DFT results

r²SCAN+rVV10 gives Mg$_2$In$_2$Se$_4$S (space group P$\bar{3}$m1) a unit-cell volume (9 atoms) of 223.5 Å³.

rev-vdW-DF2 gives Ni$_5$Si (space group Cmmm) a unit-cell volume (Z = 2) of 127.2 Å³ and a volume per atom of 10.60 Å³.